Computed values

Calculations on the (010) surface of CaLaAgTe3 (P21/m) (4.3 Å film) with HSE06 yield a VBM depth below vacuum of 5.92 eV.
Calculations on the (10-11) surface of CaFe2O(BO3)2 (R32) (ending in half a plane of CaO2 over OB, Fe, O, O, O, Fe, OB and CaO2, from the bulk band edges) with HSE06 yield a VBM depth below vacuum of 6.69 eV.
Calculations on an O₅PSb(1 1 0) slab (C2/c) with r2SCAN+rVV10 yield a VBM depth below vacuum of 9.34 eV.
With r2SCAN, we obtain for a (0001)-oriented surface of NiRhF₆ (nickel rhodium fluoride) (R3̄) (Ni-terminated, with 3 F beneath, from the bulk band edges) a VBM depth below vacuum of 8.55 eV.
With HSE06, we obtain for a C₈H₁₄N₂O₉Sr(2 0 1̄) slab (C2/c) (terminated by 2 H (out of H₂O), with HO₂ beneath, from the bulk band edges) a VBM depth below vacuum of 7.23 eV.
Calculations on an Ag₂AlBSe₄(1 0 1) slab (I4̄) (Ag-terminated, with Se beneath, from the bulk band edges) with r2SCAN yield a VBM depth below vacuum of 5.49 eV.
Calculations on an antiferroelectric sodium cyanide(1 0 1) slab (CN-terminated, with Na beneath, from the bulk band edges) with r2SCAN yield a VBM depth below vacuum of 7.06 eV.
Calculations on a (1 1 0)-oriented surface of RbMnO₂ (rubidium manganese oxide) (P1̄) (Rb-terminated, with Rb and Rb beneath, from the bulk band edges) with HSE06 yield a VBM depth below vacuum of 3.16 eV.
Calculations on a two-dimensional crystal of niobium trisulphide-I (P1̄) (2-layer stack) with rev-vdW-DF2 yield a VBM depth below vacuum of 5.05 eV.
With HSE06, we obtain for a C₁₄H₁₈Cu₂N₂O₁₄(0 1 0) slab (P1̄) (terminated by half a layer of H, with HO (out of HO₂N), CuO (out of CuCHO), O, HO, O (out of HO) and 2 C beneath, from the bulk band edges) a VBM depth below vacuum of 7.63 eV.
Calculations on the (110) surface of Cu2HgSiTe3Se (Cm) (ending in half a plane of Hg over Te, Cu and Se, from the bulk band edges) with HSE06 yield a VBM depth below vacuum of 4.80 eV.
Calculations on the (100) surface of Ca2CrN3 (P-1) (14.1 Å film) with optB86b-vdW yield a VBM depth below vacuum of 2.70 eV.
With PBEsol, we obtain for a (0 1 0)-oriented surface of CuCd₂InSe₄ (copper cadmium indium selenide) (Cm) (6.3 Å thick film) a VBM depth below vacuum of 4.90 eV.
With HISS, we obtain for a Pb₃SeTe₂(0 1 0) slab (C2/c) (13.4 Å thick film) a VBM depth below vacuum of 5.20 eV.
With BEEF-vdW, we obtain for a (1 0 0)-oriented surface of Tl₂ZnSnSe₄ (thallium zinc tin selenide) (I4̄2m) (12.0 Å thick film) a VBM depth below vacuum of 5.96 eV.
With r2SCAN, we obtain for a GeO₄Ti(1 0 0) slab (C2/m) (4.7 Å thick film) a VBM depth below vacuum of 6.49 eV.